K₆BiF₁₂ (R3̄, No. 148) | HSE06 | max. abs. magnetic moment per F atom (within atomic spheres) 0.17 μ_B
Li₂MnF₅ (C2/c, No. 15) | HSE06 | max. abs. magnetic moment per Mn atom (within atomic spheres) 3.30 μ_B